DFT results

* La2LuSnN in P4/mmm, no. 123: PET-OMAD-S (machine-learned potential) lowest optical phonon at the zone centre (negative if imaginary) 17.86 cm⁻¹
* ThNF in R-3m, no. 166, +2.25% biaxial strain parallel to (0001): PBEsol lowest optical phonon at the zone centre (negative if imaginary) 97.30 cm⁻¹
* PtAg3 in Pm-3m, no. 221, under uniaxial strain of +2% in the [111] direction: EAM (force field) lowest optical phonon at the zone centre (negative if imaginary) 94.55 cm⁻¹
* SiCN2 in Pmn21, no. 31, +1% biaxial strain parallel to (001): PBEsol lowest optical phonon at the zone centre (negative if imaginary) 137.5 cm⁻¹, mean electronic relative permittivity 5.671, long-wavelength refractive index (mean over directions) 2.381
* PdAuZn in Cm, -1.5% biaxial strain in the (001) plane: r²SCAN lowest optical phonon at the zone centre (negative if imaginary) 73.41 cm⁻¹
* Zr2VB4 in Immm, no. 71, under biaxial strain of +2.4% in the (001) plane, other dimensions fixed: PBEsol lowest optical phonon at the zone centre (negative if imaginary) 170.0 cm⁻¹
* CaClI in C2/m, no. 12, +3% strain along the [001] axis, no transverse cell relaxation: PBEsol+D3 lowest optical phonon at the zone centre (negative if imaginary) 35.93 cm⁻¹
* K2Sn2Se5O in P1: MACE-MPA-0 (machine-learned potential) lowest optical phonon at the zone centre (negative if imaginary) 37.15 cm⁻¹
* HfZr2TiO8 in Pm, +3% biaxial strain in the (001) plane, other dimensions held: PBEsol lowest optical phonon at the zone centre (negative if imaginary) -176.2 cm⁻¹, mean electronic relative permittivity 3.417, long-wavelength refractive index (mean over directions) 1.849
* anatase HfO2 in I41/amd, no. 141, under uniaxial strain of -1% in the [001] direction: r²SCAN lowest optical phonon at the zone centre (negative if imaginary) 120.2 cm⁻¹, mean lattice thermal conductivity at 300 K 19.62 W/(m K), lattice thermal conductivity across the c axis at 300 K 23.98 W/(m K), lattice thermal conductivity along the c axis at 300 K 10.90 W/(m K), mean lattice thermal conductivity at 300 K with a single isotope of each element 19.71 W/(m K) [measured: unstrained HfO2 (phase not stated): thermal conductivity 1.14 W/(m K) (298 to 698 K), thermal conductivity 1.7 W/(m K) (298 K, typical insulator ceramic, specific gravity 9.0)]
* CdSbBr in P21/m, on the lattice of CdSbI: PET-OMAD-S+D3(BJ) (machine-learned potential) lowest optical phonon at the zone centre (negative if imaginary) 24.47 cm⁻¹
* Ni2B in I4/mcm, no. 140, under biaxial strain of +2% in the (001) plane, other dimensions fixed: r²SCAN lowest optical phonon at the zone centre (negative if imaginary) 138.4 cm⁻¹